First-principles data

| Crystal | Space group | System | Theory | Remark | Result |
|---|---|---|---|---|---|
| orthorhombic Ga₄In₉Sc₁₁ | Cmmm, No. 65 | - | r²SCAN | - | mean Bader charge (Sc) 1.32 e; mean Bader charge (In) -1.01 e; mean Bader charge (Ga) -1.35 e |
| monoclinic bismuth arsenide | C2/m, No. 12 | - | r²SCAN+rVV10 | - | volume 28.6 Å³/atom |
| tetragonal AlCuSe₄Zn₂ | I4̄2m, No. 121 | - | HSE | - | electronic permittivity 6.21; refractive index 2.49; birefringence 0.003; reflectance below the gap 0.183; electronic polarisability 26.9 Å³ per formula unit |
| trigonal As₄Se₇Sn | P3̄m1, No. 164 | +2.4% [112̄0] uniaxial strain | r²SCAN+rVV10 | - | volume 23.8 Å³/atom |
| cubic CdCs₂F₆Yb | Fm3̄m, No. 225 | - | r²SCAN | - | net moment 0.00 μB/atom |
| rhombohedral Al₂BaO₆Pb | R3̄, No. 148 | - | GGA-PBEsol | - | energy of formation -2.38 eV/atom |
| rhombohedral AgCd₂Ga | R3m, No. 160 | - | r²SCAN | without LO-TO splitting | top optical phonon 167 cm-1 |
| rock-salt PbSe | Fm-3m | (100) surface | r²SCAN | - | surface ionization energy 4.61 eV |
| orthorhombic As₄PdSr₃ | Immm, No. 71 | - | r²SCAN+rVV10 | - | bulk modulus 55 GPa |
| triclinic O₂₄Tm₃Y₁₃ | P1, No. 1 | - | r²SCAN | - | energy of formation -3.90 eV/atom |
| orthorhombic OS₂Y₂ | Cmc2₁, No. 36 | - | GGA-PBEsol | - | calculated smallest direct gap 2.442 eV |
| SrZn2N2 | P-3m1 | - | r²SCAN | - | energy above hull 0.0 meV/atom; cohesive energy 3.29 eV/atom; density 6.10 g/cm³ |
| monoclinic Al₄Ga₃Ti₂ | C2/m, No. 12 | - | r²SCAN | - | absorption of a small sphere in water (400 to 700 nm) 8.8 μm²/μm³; absorption of a small sphere in water (700 to 1350 nm) 3.4 μm²/μm³ |
| orthorhombic Ge₂Ni₄Y | Pnma, No. 62 | (2 0 1)-oriented surface, spin polarization neglected | r²SCAN | - | work function 3.19 eV |
| rhombohedral PSc₂Sn | R3̄m, No. 166 | (101̄4)-oriented surface | r²SCAN | - | work function 3.65 eV |
| tetragonal cobalt manganite | P4₁, No. 76 | - | r²SCAN+U | - | electron mass (in the ab plane) 1.7 m_e; electron mass (along c) 2.9 m_e |
| zinc-blende gallium arsenide | F4̄3m, No. 216 | Be_{Ga}-V_{Ga} complex | HSE | Be_Ga–v_Ga can rearrange into a lower defect | transition level above valence band (-1/-2) 0.44 eV; transition level below conduction band (-1/-2) 0.91 eV; transition level above valence band (-2/-3) 0.65 eV; transition level below conduction band (-2/-3) 0.70 eV; transition level above valence band (-3/-4) 1.25 eV; transition level below conduction band (-3/-4) 0.10 eV |
| tetragonal B₂Hf₂Ir | P4/mbm, No. 127 | - | r²SCAN | - | plasma frequency 4.30 eV; rms Fermi velocity 5.11 ×10⁵ m/s; resistivity times mean free path 14.3 ×10⁻¹⁶ Ω m²; lowest plasma frequency 3.23 eV; highest plasma frequency 5.89 eV; resistivity times mean free path along best axis 7.98 ×10⁻¹⁶ Ω m² |
| tetragonal Hf₄Ru₃Zn | P4/mmm, No. 123 | 6 GPa | DFT-LDA | - | density of states within about 0.2 eV of the Fermi level 0.277 states/eV per atom |
| triclinic HKO₁₀P₃Y | P1̄, No. 2 | electrons | HSE06 with spin–orbit coupling | - | Seebeck coefficient at 300 K (doping 1e+18 per cm³) -413 μV/K; Seebeck coefficient at 300 K (doping 1e+19 per cm³) -221 μV/K; Seebeck coefficient at 300 K (doping 1e+20 per cm³) -71 μV/K |
| monoclinic IrK₂Na₂O₄ | P2₁/c, No. 14 | (1 0 2̄)-oriented surface, outermost layer K, subsurface Na | r²SCAN | - | filled surface states above valence top 0.11 eV; tensile surface stress averaged over directions 0.1 N/m |
| Na3OCl | Pm-3m | holes | r²SCAN with spin–orbit coupling | The holes are so heavy that they may hop rather than move in bands, which the calculation assumes | Seebeck coefficient at 300 K (doping 1e+18 per cm³) 817 μV/K; Seebeck coefficient at 300 K (doping 1e+19 per cm³) 619 μV/K; Seebeck coefficient at 300 K (doping 1e+20 per cm³) 423 μV/K; Seebeck coefficient at 300 K (doping 1e+21 per cm³) 241 μV/K |
| trigonal AgCdNaSe₂ | P3m1, No. 156 | - | AFQMC on the volume (with the RPA's size correction) | - | volume by AFQMC 23.83 Å³ per atom; correction by AFQMC to the volume -1.5 % |
| orthorhombic Cu₃Er₂RbS₅ | Cmcm, No. 63 | - | r²SCAN shifted to the HSE06 gap | - | refractive index at long wavelengths 2.56; electronic permittivity 6.55; refractive index at 589 nm 2.78; birefringence at long wavelengths 0.093; birefringence at 589 nm 0.134; onset of direct absorption at 1 per μm 2.81 eV |
| Y3PSb2 | P-3m1 | - | AM05 | - | calculated band gap 0.00 eV |
| tetragonal MnSeTe₄Zn₄ | I4̄, No. 82 | - | r²SCAN+rVV10 | - | field gradient Vzz (Zn) -0.74 ×10²¹ V/m²; field gradient's asymmetry (Zn) 0.40; quadrupole coupling size (Zn) 2.20 MHz; highest NQR line (Zn) 0.640 MHz; field gradient Vzz (Mn) -0.127 ×10²¹ V/m²; field gradient's asymmetry (Mn) 0.00 |
| cubic I₃La₃Pb | I4₁32, No. 214 | - | r²SCAN+rVV10 | - | field gradient Vzz (I) 6.88 ×10²¹ V/m²; field gradient's asymmetry (I) 0.14; quadrupole coupling size (I) 114 MHz; highest NQR line (I) 34.2 MHz |
| rhombohedral ordered MgSe₀.₅S₀.₅ | R3̄m, No. 166 | Se_{S}, in the growth environment that most promotes this defect | r²SCAN with HSE06 band edges | - | formation energy with Fermi level in mid gap -0.08 eV |
| rhombohedral ordered Sr₀.₅Ca₀.₅Te | R3̄m, No. 166 | - | r²SCAN+rVV10 | - | energy of formation -1.98 eV/atom |
| filled skutterudite Fe₄NpP₁₂ | - | 237Np Mössbauer spectrum | r²SCAN | - | isomer shift against NpAl2 (Np) 13 mm/s; quadrupole coupling (Np) 0.00 mm/s |
| orthorhombic AgBaScSe₃ | Cmcm, No. 63 | lattice fixed to that of BaYAgSe₃ | r²SCAN | - | lowest optical phonon at the zone centre (negative if imaginary) 24.08 cm⁻¹ |
| monoclinic C₅H₄F₂OS₂ | C2/c, No. 15 | - | HSE06+D3(BJ) | - | calculated band gap 4.52 eV |